Calculated properties

hexagonal Ni$_{8}$LaSrB$_{2}$ (space group No. 191) was studied in r²SCAN, where its G equals 72 GPa and its modulus of elasticity in tension equals 186 GPa.